Calculated properties

In2GaPSb2 [P3m1] by MACE-MPA-0 (machine-learned potential) => volume of the conventional unit cell (Z = 2) 367.8 Å³
TaSi3C2Ge2 [P3m1] by GFN1-xTB (tight binding) => unit cell volume (Z = 1) 131.0 Å³
Nb2ZrC [P63/mmc] by r²SCAN => unit cell volume (8 atoms) 131.2 Å³
W3NbC4 [P4/mmm] by MACE-MPA-0 (machine-learned potential) => unit cell volume (8 atoms) 86.19 Å³
K7Si3C32F21 [P1] by r2SCAN+rVV10 => unit cell volume 839.2 Å³, number of atoms in the cell 63
AlTiTaN4 [P4122] by r²SCAN => cell volume V (Z = 4) 305.2 Å³, volume per atom 10.90 Å³
W7Mo [Im-3m] by GGA-PBEsol => unit cell volume 250.4 Å³, number of atoms in the cell 16
YCl3 [Pnma] by r2SCAN+rVV10 => volume of the conventional unit cell 371.5 Å³, number of atoms in the cell 16, volume per atom 23.22 Å³
ZrWN2 [P-6m2] by r2SCAN+SOC => conventional cell volume 51.07 Å³, number of formula units Z 1
Sr2TiSnO6 [P4/mbm] by SevenNet-l3i5 (machine-learned potential) => volume of the conventional unit cell (Z = 2) 259.4 Å³
Ta2S5 [C2/m] by PET-MAD-S 1.6 (machine-learned potential) => cell volume (14 atoms) 420.9 Å³, volume per atom 30.07 Å³
Ag2InBSe4 [I-4] by r²SCAN => unit cell volume 375.8 Å³, number of formula units Z 2
PdPt3Ge2Si2 [Pm] by SevenNet-0 (machine-learned potential) => unit-cell volume 128.7 Å³, number of atoms in the cell 8, volume per atom 16.09 Å³
SbAlN2 [R-3m] by PET-OMAD-S (machine-learned potential) => unit cell volume (hexagonal axes, Z = 3) 137.9 Å³
Cs3Au3SbAs [R3m] by r2SCAN+rVV10 => conventional cell volume (hexagonal axes) 823.2 Å³, number of formula units Z 3
PbY8Sc7O16(O2)8 [Pm] by r²SCAN => cell volume V (Z = 2) 1149 Å³
KSn2SiP3 [Pmc21] by PET-OMAD-S (machine-learned potential) => volume of the unit cell 714.6 Å³, number of atoms in the cell 28
C12H9Cl4NO2 [P-1] by r2SCAN+rVV10 => volume of the unit cell 635.6 Å³, number of formula units Z 2, volume per atom 11.35 Å³
Ir6ZnAl5 [Cmmm] by r²SCAN => volume of the conventional unit cell (24 atoms) 321.6 Å³, volume per atom 13.40 Å³
HfZrO4 [Cmmm] by GGA-PBE => unit cell volume (12 atoms) 155.1 Å³
BaTh2S5 [I4/mcm] by r²SCAN => unit cell volume (Z = 4) 827.8 Å³
Ir3Pt [I4/mmm] by GGA-PBEsol => volume of the unit cell (Z = 2) 114.2 Å³, volume per atom 14.28 Å³
CaSrSn2O6 [P4/mmm] by MACE-MPA-0 (machine-learned potential) => conventional cell volume (10 atoms) 136.7 Å³, volume per atom 13.67 Å³
rutile GeO2 [P42/mnm] by GGA-PBE => conventional cell volume 58.54 Å³, number of atoms in the cell 6
BaPd2In5 [Immm] by r²SCAN => volume of the unit cell (Z = 2) 392.0 Å³
RbK2CoF5 [P4/mbm] by PBE+U => unit cell volume (18 atoms) 336.4 Å³, volume per atom 18.69 Å³
Pt2CuAl2 [P3m1] by r²SCAN => unit-cell volume 78.67 Å³, number of atoms in the cell 5
LaPd4In6 [I-42m] by r²SCAN => cell volume V (Z = 2) 490.8 Å³, volume per atom 22.31 Å³
BiTaO4 [Cmc21] by MACE-MPA-0+D3(BJ) (machine-learned potential) => conventional cell volume (Z = 4) 334.1 Å³
Al2PAs [P-4m2] by GFN1-xTB (tight binding) => unit-cell volume 85.78 Å³, number of atoms in the cell 4, volume per atom 21.44 Å³
InAlSnO5 [Pbam] by r2SCAN+rVV10 => volume of the unit cell 357.8 Å³, number of atoms in the cell 32, volume per atom 11.18 Å³
KInI2 [P4/mmm] by r²SCAN => unit cell volume 154.0 Å³, number of formula units Z 1